Calculated properties

| Compound | Space group | Functional | Result |
|---|---|---|---|
| Cu$_5$Sn | No. 216 | r2SCAN, quasi-harmonic to first order | r2SCAN-calculated average linear thermal expansivity at room temperature 22.9 ppm/K; r2SCAN-calculated mean Grüneisen constant at room temperature 2.95; isochoric temperature derivative of pressure at room temperature from r2SCAN 8.78 MPa/K |
| SrAcCrO$_4$ | No. 107 | r2SCAN, quasi-harmonic to first order | r2SCAN-calculated average linear thermal expansivity at room temperature 9.8 ppm/K; mean linear CTE (300–1000 K, r2SCAN) 11.0 ppm/K; r2SCAN-calculated mean Grüneisen constant at room temperature 1.75; isochoric temperature derivative of pressure at room temperature from r2SCAN 4.30 MPa/K |
| BaTb$_2$MgO$_5$ | No. 62 | r2SCAN, quasi-harmonic to first order | r2SCAN-calculated average linear thermal expansivity at room temperature 10.2 ppm/K; mean linear CTE (300–1000 K, r2SCAN) 11.4 ppm/K; r2SCAN-calculated mean Grüneisen constant at room temperature 1.67; isochoric temperature derivative of pressure at room temperature from r2SCAN 4.05 MPa/K |